Q: What does r2SCAN+rVV10 give for Ca₂FeH₆ (Fm3̄m)?
A: The magnetic moment is 0.00 μB per formula unit.

Task: estimate the SCAN+rVV10 result for I₃Pu (P6₃/m) (remark: another spin order may be lower).
Answer: magnetic moment 5.0 μB per formula unit

Q: What does r2SCAN+rVV10 give for Ag₃AuGa₄Te₈ (P1)?
A: The magnetic moment is 0.00 μB per formula unit.

Task: estimate the HISS result for CoFe₄Pt₃ (C2/m) (remark: another spin order may be lower).
Answer: magnetic moment 16.10 μB per formula unit

Q: What does PBE give for Co4B3 (C2/c) (remark: other calculations of this phase find no net moment)?
A: The magnetic moment is 1.20 μB per formula unit.

Task: estimate the r2SCAN result for B₂SmTc₂ (Fddd) (remark: 4f moments left out).
Answer: magnetic moment 1.01 μB per formula unit

Task: estimate the r2SCAN result for AsLaPa₃ (I4/mmm).
Answer: magnetic moment 0.00 μB per formula unit

Q: What does PBE give for Rb3LuBr6 (P21/c)?
A: The magnetic moment is 0.00 μB per formula unit.

Task: estimate the HSE06 result for RhSbV (F4̄3m) (remark: other calculations of this phase find no net moment).
Answer: magnetic moment 1.28 μB per formula unit

Task: estimate the r2SCAN result for Ni2Al (P-3m1).
Answer: magnetic moment 0.00 μB per formula unit

Task: estimate the r2SCAN result for NaPd₄Sn₄ (I4/m).
Answer: magnetic moment 0.00 μB per formula unit

Task: estimate the r2SCAN result for WS2 (Pnma).
Answer: magnetic moment 0.00 μB per formula unit